Calculated properties

| Crystal | Space group | Case | Functional | Calculated bandgap [eV] |
|---|---|---|---|---|
| C₁₀H₁₂N₂Te₄ | P1̄ | - | DD-r2SCANH | 3.1 |
| atokite (Pd₃Sn) | - | ε_biax = +1% in the (110) plane | hybrid DFT (HSE06) | 0.0 |